Computed values

We ran DFT (r2SCAN) on Ba2Mn3As2Te2 [P-4m2] and found that its unit-cell volume is 254.2 Å³, its number of atoms in the cell is 9 and its volume per atom is 28.25 Å³.
We ran DFT (r2SCAN) on cubic Ra2PuAmO6 [Fm-3m] and found that its unit cell volume is 698.8 Å³, its number of atoms in the cell is 40 and its volume per atom is 17.47 Å³.
When rhombohedral K4ZnP2 [R-3m] is calculated with HSE06+D3, the volume of the conventional unit cell (hexagonal axes, 21 atoms) is 674.5 Å³ and the volume per atom is 32.12 Å³.
When hexagonal WReSe4 [P-6m2] is calculated with PBE+D3(BJ), the unit cell volume is 117.9 Å³ and the number of formula units Z is 1.
When orthorhombic K2SbNbO6 [Pmm2] is calculated with MACE-MPA-0 (machine-learned potential), the unit cell volume is 132.2 Å³, the number of formula units Z is 1 and the volume per atom is 13.22 Å³.
We ran EAM (force field) on tetragonal Ta2Co [I4/mcm] and found that its unit cell volume is 188.8 Å³ and its number of formula units Z is 4.
When tetragonal NaHS (sodium hydrogen sulfide) [P4/nmm] is calculated with r2SCAN+D3(BJ), the unit cell volume is 109.0 Å³ and the number of atoms in the cell is 6.
When CuCoO2 [P-1] is calculated with r2SCAN+U, the unit cell volume is 597.1 Å³ and the number of formula units Z is 12.
We ran DFT (r2SCAN) on orthorhombic TiFeBN [Cmcm] and found that its unit-cell volume (16 atoms) is 140.6 Å³.
We ran MACE-MPA-0 (machine-learned potential) on orthorhombic Ba3ZrTi2O9 [Pmm2] and found that its conventional cell volume is 212.7 Å³, its number of atoms in the cell is 15 and its volume per atom is 14.18 Å³.
When MnCo3Al2 [P-3m1] is calculated with DFT (r2SCAN), the unit-cell volume is 136.9 Å³ and the number of formula units Z is 2.
When YZrAu2 [Fm-3m] is calculated with DFT (PBE), the volume of the unit cell is 347.5 Å³ and the number of formula units Z is 4.